First-principles data

Calculations on trigonal Rb<sub>2</sub>NaCrI<sub>6</sub> (P-3m1) with SevenNet-l3i5 (machine-learned potential) yield a unit-cell volume (10 atoms) of 453.7 Å³.

Calculations on orthorhombic Nb<sub>5</sub>Ag (Cmmm) with optPBE-vdW yield a unit-cell volume of 217.3 Å³ and a number of atoms in the cell of 12.

Calculations on monoclinic C<sub>26</sub>H<sub>16</sub>Se<sub>2</sub> (P2<sub>1</sub>/c) with HSE06+D3 yield a cell volume V (Z = 2) of 938.8 Å³.

With AM05, we obtain for anti-CdCl2-type Y<sub>2</sub>C a cell volume V (hexagonal axes, 9 atoms) of 201.4 Å³.

With r²SCAN+U, we obtain for orthorhombic SrBiCoSbO<sub>6</sub> (Pbca) a unit cell volume of 1146 Å³, a number of atoms in the cell of 80 and a volume per atom of 14.33 Å³.

With r²SCAN+D3(BJ), we obtain for monoclinic Al<sub>2</sub>GaS<sub>3</sub> (C2/m) a unit-cell volume (Z = 4) of 524.4 Å³.

With r2SCAN, we obtain for Sc8As3Se5 (I4/mmm) a volume of the conventional unit cell (Z = 2) of 652.8 Å³ and a volume per atom of 20.40 Å³.

With PBEsol, we obtain for orthorhombic TiMo<sub>2</sub> (Cmme) a volume of the conventional unit cell of 187.2 Å³ and a number of atoms in the cell of 12.

With HSE06, we obtain for LuBiO4 (I41/amd) a unit cell volume (24 atoms) of 361.3 Å³.

Calculations on trigonal GaAlInN<sub>3</sub> (P3m1) with r2SCAN yield a volume of the unit cell (6 atoms) of 60.58 Å³ and a volume per atom of 10.10 Å³.

With r2SCAN, we obtain for tetragonal Sr<sub>2</sub>Cu<sub>4</sub>ZnGe<sub>3</sub> (P-4m2) a unit cell volume of 183.0 Å³ and a number of formula units Z of 1.

Calculations on orthorhombic W<sub>2</sub>MoTe<sub>2</sub>Se<sub>4</sub> (Amm2) with r²SCAN+D4 yield a volume of the conventional unit cell (Z = 2) of 450.7 Å³.

With r2SCAN, we obtain for Ca2MgZn2 (Cmmm) a cell volume of 254.7 Å³ and a number of atoms in the cell of 10.

With r2SCAN, we obtain for orthorhombic HfFe<sub>6</sub>Ga<sub>6</sub> (Immm) a unit cell volume of 359.6 Å³, a number of atoms in the cell of 26 and a volume per atom of 13.83 Å³.

Calculations on Nb6GeSb (Pm-3) with r2SCAN yield a volume of the conventional unit cell of 142.0 Å³ and a number of atoms in the cell of 8.

Calculations on cubic Na (Im-3m) with PET-OMAD-S (machine-learned potential) yield a volume of the unit cell (2 atoms) of 72.48 Å³ and a volume per atom of 36.24 Å³.